First-principles data

When LiMg2In3 (Pmma) is calculated with r²SCAN, the theoretical density is 5.08 g/cm³, the decomposition energy ΔEd (compound minus competing phases) is 13 meV atom⁻¹, the atomisation energy per atom is 2.24 eV per atom and the total DOS at the Fermi energy is 0.30 per eV per atom.
When CsNiI₃ (cesium nickel iodide) (P6₃/mmc, no. 194) is calculated with r2SCAN+rVV10, the theoretical density is 5.20 g/cm³, the decomposition energy ΔEd (compound minus competing phases) is 3 meV atom⁻¹ and the atomisation energy per atom is 2.93 eV per atom.
We ran r²SCAN on cobalt(II) sulfide (CoS) (Cccm, no. 66) and found that its theoretical density is 4.64 g/cm³, its decomposition energy ΔEd (compound minus competing phases) is 281 meV atom⁻¹ and its atomisation energy per atom is 4.07 eV per atom. Measurements on CoS (P63/mmc) find a density of 5.95 g/cm³ and a cohesive energy of 4.1 eV per atom.
We ran r²SCAN on LuRu3B (Pm-3m) and found that its theoretical density is 11.38 g/cm³, its atomisation energy per atom is 6.22 eV per atom and its total DOS at the Fermi energy is 1.32 per eV per atom.
We ran r2SCAN+rVV10 on Ca₃SnS₄ (calcium tin sulfide) (R3m, no. 160) and found that its theoretical density is 3.27 g/cm³, its decomposition energy ΔEd (compound minus competing phases) is 25 meV atom⁻¹ and its atomisation energy per atom is 4.77 eV per atom.
We ran r2SCAN+rVV10 on Tl₄TbTe₅ (thallium terbium telluride) (C2/m, no. 12) and found that its theoretical density is 7.97 g/cm³, its decomposition energy ΔEd (compound minus competing phases) is 71 meV atom⁻¹ and its total DOS at the Fermi energy is 0.22 per eV per atom.
We ran PBE on Sr₂Li₂As₂Te (R3̄m, no. 166) and found that its theoretical density is 4.19 g/cm³, its decomposition energy ΔEd (compound minus competing phases) is 45 meV atom⁻¹ and its atomisation energy per atom is 3.17 eV per atom.
We ran PBE on β-cristobalite silica (Fd3̄m, no. 227) and found that its theoretical density is 1.92 g/cm³, its decomposition energy ΔEd (compound minus competing phases) is 16 meV atom⁻¹ and its atomisation energy per atom is 6.37 eV per atom. In experiments on SiO2 (Fd-3m), the density is 2.2 g/cm³ (β-cristobalite, high-temperature form). In experiments on SiO2 (cristobalite), the cohesive energy is 1845 kJ/mol.
When CrB2 (R-3m) is calculated with PBE, the theoretical density is 5.20 g/cm³, the decomposition energy ΔEd (compound minus competing phases) is 1 meV atom⁻¹, the atomisation energy per atom is 5.96 eV per atom and the total DOS at the Fermi energy is 0.41 per eV per atom. In experiments on CrB2 (P6/mmm), the density is 5.15 g/cm³.
When Si₃NbN₄ (Pm3̄m, no. 221) is calculated with PBEsol, the theoretical density is 4.936 g/cm³, the mean NN distance is 2.140 Å, the lattice parameter a is 4.281 Å and the average distance from the Si site to its 6 nearest neighbors is 2.140 Å.
We ran r²SCAN on TlCd₂GaTe₄ (thallium cadmium gallium telluride) (Ama2, no. 40) and found that its theoretical density is 6.03 g/cm³, its decomposition energy ΔEd (compound minus competing phases) is 58 meV atom⁻¹ and its atomisation energy per atom is 2.47 eV per atom.
We ran r2SCAN+D4 on tetraarsenic tetrasulfide (As₄S₄) (I4̄2m, no. 121) and found that its theoretical density is 3.33 g/cm³ and its decomposition energy ΔEd (compound minus competing phases) is 27 meV atom⁻¹. In experiments on As4S4 (realgar, P21/c), the density is 3.48 g/cm³ (mineral specific gravity).